DFT results

Ti2NF2 MXene by r²SCAN → unit cell volume (Z = 1) 56.25 Å³
L12 Ni3In by TPSS → unit cell volume 50.64 Å³, number of formula units Z 1
Hf1 Lu2 Mg1 O6 (#148) by r2SCAN-L → unit cell volume (hexagonal axes) 372.3 Å³, number of atoms in the cell 30
Gd3Ga5O12 (Ia-3d) by BEEF-vdW → unit cell volume 1984 Å³, number of atoms in the cell 160
MoPt2Cu (P4/mmm) by WC → unit cell volume 56.74 Å³, number of atoms in the cell 4
ordered CdSe0.75S0.25 (#215) by PET-OMAD-S (machine-learned potential) → unit cell volume 218.1 Å³, number of atoms in the cell 8
Ga1 Ni6 Rh1 (#12) by r²SCAN → unit cell volume (16 atoms) 180.6 Å³
Ga4 Sr1 (#139) by PET-OMAD-S (machine-learned potential) → unit cell volume (10 atoms) 205.4 Å³
Ag1 Ga1 S1 Te1 (#9) by r²SCAN → unit cell volume 412.3 Å³, number of atoms in the cell 16
F6 Na2 Pt1 (#225) by vdW-DF2 → unit cell volume (Z = 4) 515.5 Å³
NaAlO2 (P63/mmc) by SCAN → unit cell volume 88.92 Å³, number of atoms in the cell 8
C15 HfCo2 by vdW-DF2 → unit cell volume (Z = 8) 345.1 Å³, volume per atom 14.38 Å³
Ba1 O4 Pd2 (#88) by r²SCAN → unit cell volume 408.5 Å³, number of formula units Z 4
Al5 Cu2 Ni2 Rh1 (#8) by r²SCAN → unit cell volume (20 atoms) 272.2 Å³
Hf1 Mo3 N4 (#187) by LDA → unit cell volume 80.16 Å³, number of formula units Z 1
Au1 O2 Tl1 (#166) by PBE+D3(BJ) → unit cell volume (hexagonal axes) 177.1 Å³, number of atoms in the cell 12